Within DFT (r2SCAN), the (100) face of NaAuSn$_{2}$Cl$_{6}$ (sodium gold tin chloride) (space group Pa$\bar{3}$, no. 205) is found to have a surface energy of 0.12 J/m2. The (0001) face of BaZn$_{2}$V$_{2}$O$_{8}$ (barium zinc vanadium oxide) (space group P$\bar{3}$, no. 147) (top layer half a layer of Ba, then 3 O) was studied in DFT (r2SCAN), where its surface energy equals 0.62 J/m2. The (001) surface of Ca7SiN6 (space group Pbcn) was studied in DFT (r2SCAN) (remark: perhaps lowered by a distortion), where its surface energy equals 1.29 J/m2. The (001) face of CaTiF$_{6}$ (calcium titanium fluoride) (space group Fm$\bar{3}$m, no. 225) (8.2 Å thick) was studied in DFT-PBEsol, where its surface energy equals 0.25 J/m2. The (100) face of Lu$_{3}$BiMo$_{2}$O$_{12}$ (lutetium bismuth molybdenum oxide) (space group P2/c, no. 13) was studied in r2SCAN+U, where its surface energy equals 0.58 J/m2. The (190) face of Y$_{2}$CdGa$_{3}$Ge (yttrium cadmium gallium germanide) (space group Cmcm, no. 63) was studied in DFT (r2SCAN), where its surface energy equals 0.90 J/m2. The (100) surface of TiB (space group Pnma) (ending in Ti over B) was studied in DFT (r2SCAN), where its surface energy equals 3.80 J/m2. Within r2SCAN+rVV10, a PbSiP$_{2}$(101) slab (space group I$\bar{4}$2d, no. 122) is found to have a surface energy of 0.62 J/m2. Within r2SCAN+D4, a C$_{6}$O$_{3}$N$_{6}$(110) slab (space group P2$_{1}$, no. 4) is found to have a surface energy of 0.15 J/m2. a K$_{3}$OBr(100) slab (space group P4/mbm, no. 127) (18.2 Å thick) was studied in DFT (r2SCAN), where its surface energy equals 0.30 J/m2. The (01$\bar{1}$1) face of Y-Ti-Co compound Y$_{2}$Ti$_{2}$Co$_{15}$ (space group R$\bar{3}$m, no. 166) was studied in DFT (r2SCAN), where its surface energy equals 2.23 J/m2. Within r2SCAN+rVV10, the (10-10) surface of LiBiTeI2 (space group P3m1) (remark: perhaps lowered by a distortion) is found to have a surface energy of 0.26 J/m2. The (211) face of Np-Pd compound NpPd$_{8}$ (space group I4/mmm, no. 139) was studied in DFT (r2SCAN), where its surface energy equals 1.60 J/m2. a Cu$_{2}$NiSiO$_{5}$(110) slab (space group C2/m, no. 12) was studied in r2SCAN+U, where its surface energy equals 1.02 J/m2. Within DFT (r2SCAN), an orthorhombic Y$_{2}$TiO$_{5}$(001) slab (top layer O, then Y) is found to have a surface energy of 1.40 J/m2. Within r2SCAN+rVV10, the (01$\bar{1}$2) face of Cs$_{2}$O (cesium oxide) (space group P$\bar{3}$m1, no. 164) is found to have a surface energy of 0.21 J/m2. Within DFT (r2SCAN), a Ga$_{2}$GeTe(211) slab (space group I$\bar{4}$2d, no. 122) is found to have a surface energy of 0.64 J/m2. a Li$_{2}$CaSiS$_{4}$(100) slab (space group I$\bar{4}$2m, no. 121) was studied in DFT (r2SCAN), where its surface energy equals 0.42 J/m2. Within DFT (r2SCAN), the (11-21) surface of Ac5Pb3Ge (space group P63/mcm) is found to have a surface energy of 0.76 J/m2. The (10$\bar{1}$2) face of Sc$_{2}$VC$_{2}$ (scandium vanadium carbide) (space group P$\bar{3}$m1, no. 164) was studied in DFT (r2SCAN), where its surface energy equals 1.24 J/m2. The (010) face of WMoSe$_{4}$ (tungsten molybdenum selenide) (space group Cmm2, no. 35) (top layer 2 Se, then WMo) was studied in r2SCAN+rVV10, where its surface energy equals 0.18 J/m2. The (100) face of Nb$_{2}$IrSi$_{2}$ (niobium iridium silicide) (space group P4/mbm, no. 127) (9.2 Å thick) was studied in r2SCAN+SOC, where its surface energy equals 2.42 J/m2. Within r2SCAN+rVV10, a chalcopyrite CuAlS$_{2}$(211) slab is found to have a surface energy of 0.97 J/m2. The (10$\bar{1}$0) face of Ba$_{3}$Cr$_{2}$WO$_{9}$ (barium chromium tungsten oxide) (space group P6$_{3}$/mmc, no. 194) (top layer 2 O, then Ba$_{2}$Cr$_{2}$O$_{2}$) was studied in r2SCAN+U, where its surface energy equals 1.26 J/m2. The (10$\bar{1}$0) face of HfPdAs (hafnium palladium arsenide) (space group P$\bar{6}$2m, no. 189) (11.5 Å thick) was studied in hybrid DFT (HSE06) (remark: doubtful: it includes the strain energy of another functional's geometry), where its surface energy equals 1.60 J/m2. Within MACE-MPA-0 (machine-learned potential), the (100) surface of Na2PdSe2 (space group Cmc21) (3.7 Å film) is found to have a surface energy of 0.58 J/m2. Within DFT (r2SCAN), the (10-10) surface of Gd2Co7B3 (space group P6/mmm) is found to have a surface energy of 2.33 J/m2. The (10$\bar{1}$1) face of Ti-Nb-Al compound TiNb$_{6}$Al (space group R$\bar{3}$m, no. 166) was studied in DFT-PBEsol, where its surface energy equals 2.26 J/m2. The (100) surface of Cs2UO4 (space group I4/mmm) (6.6 Å film) was studied in PBEsol+U, where its surface energy equals 0.49 J/m2. Within DFT (r2SCAN), the (110) face of NiRuP (nickel ruthenium phosphide) (space group F$\bar{4}$3m, no. 216) (spin-paired calculation) is found to have a surface energy of 1.98 J/m2. Within r2SCAN+rVV10, the (0001) face of rhombohedral KZn4P3 (space group #166) is found to have a surface energy of 0.66 J/m2. Within r2SCAN+rVV10, a Cu$_{2}$CdSnSeS$_{3}$(010) slab (space group Cm, no. 8) is found to have a surface energy of 0.74 J/m2.